DFT results

Rb2Li4Gd4S9 [C2/m] / r2SCAN / energy above the convex hull 5 meV atom⁻¹ / cohesive energy E$_{c}$ 4.66 eV per atom / crystallographic density D$_{x}$ 4.17 g/cm³
Ca1 Cu3 Ge1 O12 Tc3 [R-3] / r²SCAN+U / crystallographic density D$_{x}$ 6.38 g/cm³
α-quartz GeO2 [P3121], N on O's site next to a vacancy of O / r2SCAN (remark: N_O–v_O(+2) has rearranged away from the named sites; a lower state of N_O–v_O(+2) may be missing) / binding energy E$_{b}$ for (N$_{O}$–v$_{O}$)$^{2+}$ formed from N$_{O}^{0}$ + v$_{O}^{2+}$ (energy released on pairing) 0.57 eV
Cs2TiTa6O18 [P-3m1] / r2SCAN / calculated smallest same-k valence-to-conduction gap with SOC 3.45 eV
vanadium digermanide [I4/mmm] / r2SCAN / C13 75.66 GPa / C33 298.3 GPa / C44 151.5 GPa / ν$_{VRH}$ 0.187 / longitudinal wave velocity of the polycrystalline aggregate 6.311 km/s / isotropic aggregate V$_{S}$ 3.914 km/s
C15H19NO2 [P-1] / r²SCAN+rVV10 / volume 7.8 A^3/atom
Cs3CaSn2Br9 [P-3c1], interstitial H / the study of a defect (r²SCAN+rVV10, against HSE06's band edges) / formation energy of H_i⁺ at the VBM 1.07 eV / ΔH$_{f}$ of the defect at E$_{F}$ = E$_{VBM}$ + E$_{g}$/2 in its most favorable growth limit 1.25 eV
As5 S1 Y6 [C2/m] / r2SCAN / elastic stiffness constant C$_{46}$ 18.0 GPa
Tl2HgCdF6 [C2/m] / r2SCAN / cadmium 4d occupation number per atom 9.9 / centroid of the occupied Cd 4d PDOS (E$_{VBM}$ = 0) -5.61 eV / fluorine 2p occupation number per atom 5.7 / centroid of the occupied F 2p PDOS (E$_{VBM}$ = 0) -2.50 eV
At1 Br1 Mg1 [C2/m] / HSE06 / calculated direct band gap 3.55 eV / calculated E$_{g}$^SOC 2.78 eV / calculated smallest same-k valence-to-conduction gap with SOC 2.78 eV
Cd2 Hg1 Se4 Zn1 [Cm], (001)-plane biaxial strain: +1.6%, cell clamped out of plane / PET-OMat-S (machine-learned potential) (remark: without LO-TO splitting) / ω$_{max}$(Γ) 179 cm⁻¹
B6 Ca1 Mn2 [Immm] / r2SCAN / electronic density of states at the Fermi level N(E$_{F}$) 0.22 per eV per atom
Y2PtCu [P21/m] / r2SCAN / interband ε$_{2}$ at 0.5 eV 58 / interband ε$_{2}$ at 0.75 eV 56 / interband ε$_{2}$ at 1 eV 36 / interband ε$_{2}$ at 1.25 eV 28 / interband ε$_{2}$ at 1.5 eV 21 / interband ε$_{2}$ at 2 eV 10
L12 CoPt$_{3}$ / HSEsol / density of electronic states g(E) within roughly 0.4 eV on either side of the Fermi level 0.531 states/eV per atom / spin polarisation near the Fermi level 0.41 % / highest spin moment of any atom 2.451 μB; vs expt.: ordered moment 1.64 μB (Cu3Au type, for Co, atomically ordered)
sodium trisilicate [P2$_{1}$/c] / r2SCAN / shear elastic modulus 30.6 GPa / elastic modulus (E) 77.8 GPa / Poisson's ratio 0.27 / crystallographic density D$_{x}$ 2.49 g/cm³ / K 55.9 GPa / universal anisotropy index A^U 0.41
In1 Ni1 Pd1 Ti1 [F-43m] / r2SCAN / electronic density of states at the Fermi level N(E$_{F}$) 0.86 per eV per atom
magnesium chromate [Cmcm], Fe-for-Mg substitution / r²SCAN with HSE06 band edges (remark: further charges may be stable) / ZPL position for hole capture by a center of charge 0 2.44 eV / relaxation energy for hole capture in charge state 0 0.38 eV / average phonon energy for hole capture in charge state 0 95 meV / lower bound on the electron–phonon coupling strength (Huang–Rhys S) for hole capture at defect charge 0 4.0 / classical NMP hole-capture barrier (initial charge state 0) 2.80 eV / peak photon energy emitted if hole capture by the 0 charge state is radiative 2.06 eV
tetragonal perovskite strontium tantalum oxynitride / HSE06 / calculated energy band gap 2.04 eV; vs expt.: optical gap 2.1 eV (perovskite, powder, 298 K, diffuse reflectance onset)
P3 S2 Se1 Y6 [C2/m] / r2SCAN / mean net atomic charge of Y from Bader analysis 1.80 e / mean net atomic charge of P from Bader analysis -2.04 e / mean net atomic charge of Se from Bader analysis -1.52 e / mean net atomic charge of S from Bader analysis -1.59 e
KTaO3/BiAl0.25Sc0.75O3 on KTaO3(001) / a dielectric-dependent hybrid + spin-orbit coupling / valence band offset E$_{v}$(KTaO$_{3}$) − E$_{v}$(BiAl$_{0.25}$Sc$_{0.75}$O$_{3}$) -1.000 eV / calculated band gap E$_{g}$ of KTaO$_{3}$ 3.775 eV / calculated band gap E$_{g}$ of BiAl$_{0.25}$Sc$_{0.75}$O$_{3}$ 3.260 eV
tin triphosphide [R-3m] / r2SCAN / critical temperature for superconductivity with Coulomb parameter μ* = 0.10 0.36 K / critical temperature for superconductivity with Coulomb parameter μ* = 0.16 0.00 K
magnesium tetrachloroaluminate [C2/c] / r²SCAN+rVV10 / volume 25.3 A^3/atom
Ag1 Ir1 O6 Rh1 [P-31c] / r2SCAN / volume 11.8 A^3/atom
Ge6 Nb2 Ta1 [C222] / r2SCAN / V$_{zz}$ at the Ta nucleus 4.78 ×10²¹ V/m² / asymmetry parameter η of the Ta EFG tensor 0.47 / Ta quadrupolar coupling magnitude 366 MHz / position of the highest-frequency peak in the tantalum NQR spectrum 76.7 MHz / V$_{zz}$ at the Nb nucleus 1.67 ×10²¹ V/m² / asymmetry parameter η of the Nb EFG tensor 0.18
zincite (zinc oxide) / r2SCAN / mean α$_{L}$ (1300 K) 6.0 ppm/°C
In1 Pd1 Th1 [P-62m] / r2SCAN / mean net atomic charge of Th from Bader analysis 1.64 e / mean net atomic charge of Pd from Bader analysis -1.39 e / mean net atomic charge of In from Bader analysis -0.25 e
Ca2 Nb1 O6 Ru1 [P2$_{1}$/m] / r2SCAN / crystallographic density D$_{x}$ 5.22 g/cm³
Ge6 Hf2 Ta1 [C222] / MACE-MPA-0 (machine-learned potential) (remark: without LO-TO splitting) / ω$_{max}$(Γ) 216 cm⁻¹
film of rhombohedral Al$_{2}$O$_{3}$(0001) on hexagonal WS$_{2}$(0001) / r²SCAN+rVV10 / interface separation energy 0.431 J m-2 / shortest distance across the interface 2.81 Å / interface dipole 0.640 eV
CuPSe2 [Pnma] / r2SCAN / nearest-neighbour bond length d(P–Se) 2.19 Å / nearest-neighbour bond length d(Cu–Se) 2.40 Å
film of ferroelectric orthorhombic HfO$_{2}$(210) on tetragonal TiAl(101) / r²SCAN+rVV10 (remark: this method missed its lab check) / out-of-plane high-frequency dielectric constant of the film 4.70
F-43m AlAs(110) on Fm-3m CaO(100) / r²SCAN+rVV10 with HSE06 band edges / valence band offset E$_{v}$(AlAs) − E$_{v}$(CaO) 2.36 eV / conduction band offset E$_{c}$(AlAs) − E$_{c}$(CaO) -0.97 eV